Computed values

[r²SCAN] Sr2Ag4ZnAl3 (P-4m2): volume-normalized absorption cross section of a small nanosphere in water (400–700 nm) = 28 μm²/μm³, volume-normalized absorption cross section of a small nanosphere in water (700–1350 nm) = 4.0 μm²/μm³
[r²SCAN] PaRuGa2 (P21/m): volume-normalized absorption cross section of a small nanosphere in water (400–700 nm) = 10 μm²/μm³, volume-normalized absorption cross section of a small nanosphere in water (700–1350 nm) = 3.9 μm²/μm³
[r²SCAN] TaNiAu2 (P4mm): volume-normalized absorption cross section of a small nanosphere in water (400–700 nm) = 17 μm²/μm³, volume-normalized absorption cross section of a small nanosphere in water (700–1350 nm) = 3.9 μm²/μm³
[r²SCAN] Zr5Ru4Al (P4/mmm): volume-normalized absorption cross section of a small nanosphere in water (400–700 nm) = 10 μm²/μm³, volume-normalized absorption cross section of a small nanosphere in water (700–1350 nm) = 4.1 μm²/μm³
[r2SCAN+rVV10] Ca2RhBi2 (C2/m): volume-normalized absorption cross section of a small nanosphere in water (400–700 nm) = 17 μm²/μm³, volume-normalized absorption cross section of a small nanosphere in water (700–1350 nm) = 9.4 μm²/μm³
[r²SCAN] Ti2Pd2In (P42/mnm): volume-normalized absorption cross section of a small nanosphere in water (400–700 nm) = 16 μm²/μm³, volume-normalized absorption cross section of a small nanosphere in water (700–1350 nm) = 3.7 μm²/μm³
[r²SCAN] ordered ZnGa4.5Al0.5 (P4/mmm): volume-normalized absorption cross section of a small nanosphere in water (400–700 nm) = 2.5 μm²/μm³, volume-normalized absorption cross section of a small nanosphere in water (700–1350 nm) = 0.56 μm²/μm³
[r²SCAN] Pt3Cd2Ga (R-3m): volume-normalized absorption cross section of a small nanosphere in water (400–700 nm) = 17 μm²/μm³, volume-normalized absorption cross section of a small nanosphere in water (700–1350 nm) = 3.7 μm²/μm³
[r²SCAN] Hf2Al3 (Fdd2): volume-normalized absorption cross section of a small nanosphere in water (400–700 nm) = 12 μm²/μm³, volume-normalized absorption cross section of a small nanosphere in water (700–1350 nm) = 4.9 μm²/μm³
[r2SCAN+rVV10] PtIrTe4 (P2/m): volume-normalized absorption cross section of a small nanosphere in water (400–700 nm) = 14 μm²/μm³, volume-normalized absorption cross section of a small nanosphere in water (700–1350 nm) = 4.5 μm²/μm³
[r2SCAN+rVV10] SrCaNiSi (R3m): volume-normalized absorption cross section of a small nanosphere in water (400–700 nm) = 44 μm²/μm³, volume-normalized absorption cross section of a small nanosphere in water (700–1350 nm) = 7.6 μm²/μm³
[r2SCAN+rVV10] trigonal Ge2Sb2Te5: volume-normalized absorption cross section of a small nanosphere in water (400–700 nm) = 7.6 μm²/μm³, volume-normalized absorption cross section of a small nanosphere in water (700–1350 nm) = 1.9 μm²/μm³
[r²SCAN] NiPdZnIn (F-43m): volume-normalized absorption cross section of a small nanosphere in water (400–700 nm) = 26 μm²/μm³, volume-normalized absorption cross section of a small nanosphere in water (700–1350 nm) = 6.8 μm²/μm³
[r²SCAN] Y2Zn16Si (R3m): volume-normalized absorption cross section of a small nanosphere in water (400–700 nm) = 8.0 μm²/μm³, volume-normalized absorption cross section of a small nanosphere in water (700–1350 nm) = 4.0 μm²/μm³
[r²SCAN] Ca3Pd2Ag (Cmmm): volume-normalized absorption cross section of a small nanosphere in water (400–700 nm) = 41 μm²/μm³, volume-normalized absorption cross section of a small nanosphere in water (700–1350 nm) = 3.4 μm²/μm³
[r²SCAN] Sc2VAl3 (R-3m): volume-normalized absorption cross section of a small nanosphere in water (400–700 nm) = 15 μm²/μm³, volume-normalized absorption cross section of a small nanosphere in water (700–1350 nm) = 4.6 μm²/μm³